{"formula": "ThCr2Si2-type As2BaPd2", "xc": "PBE", "volume of the unit cell (Z = 2) [Å³]": 217.0, "volume per atom [Å³]": 21.70}
{"formula": "CdCl4K2", "sg": "C2/m", "xc": "r2SCAN", "unit cell volume [Å³]": 382.2, "number of formula units Z": 2}
{"formula": "CHf4N3", "sg": "Pm-3m", "xc": "r2SCAN", "cell volume (8 atoms) [Å³]": 94.40, "volume per atom [Å³]": 11.80}
{"formula": "VWSi4", "sg": "Amm2", "xc": "PBE", "cell volume [Å³]": 162.2, "number of atoms in the cell": 12}